Simulation summary

[r²SCAN] Zr2CuC [Cmcm, No. 63]: number of 4d electrons per zirconium atom in filled states = 3.0, occupied Zr 4d band centre relative to E_F = -2.49 eV, number of 3d electrons per copper atom in filled states = 9.7, occupied Cu 3d band centre relative to E_F = -3.18 eV, number of 2p electrons per carbon atom in filled states = 3.3, occupied C 2p band centre relative to E_F = -3.15 eV
[r2SCAN+rVV10] KTlCu2Br4 [I222, No. 23]: number of 3p electrons per potassium atom in filled states = 6.0, mean energy of the filled potassium 3p states measured from the valence band edge = -13.50 eV, number of 6s electrons per thallium atom in filled states = 2.0, mean energy of the filled thallium 6s states measured from the valence band edge = -4.48 eV, number of 6p electrons per thallium atom in filled states = 0.9, number of 3d electrons per copper atom in filled states = 9.8